First-principles data

compound, symmetry, case, theory, remark, result, measured
CsNH2, "P1, no. 1", -, r²SCAN, -, DOS effective mass md* of the conduction band 0.42 m₀; NC (300 K) 6.9e+18 per cm³; energy difference between the first and second conduction bands 2.24 eV; valence-band hole effective mass 2.3 m₀; density-of-states mass md* for holes 4.4 m₀; effective density of states in the valence band at 300 K 2.4e+20 per cm³, -
BaGaSnH, "P3m1, no. 156", "point defect Ba_i, in equilibrium with the host's decomposition products", r2SCAN with HSE06 band edges, further charges may be stable, E_form (EF at midgap) 5.09 eV, -
FeF4, "Fdd2, no. 43", -, r2SCAN+U, -, maximum altermagnetic spin splitting 0.33 eV; average altermagnetic spin splitting 0.045 eV; stabilization energy of the best altermagnetic state over the best non-altermagnetic state 1.8 meV per magnetic atom, -
NiAs-type CoS, -, -, r²SCAN, -, ΔHf -0.37 eV per atom, formation enthalpy -20.2 kcal/mol (298 K)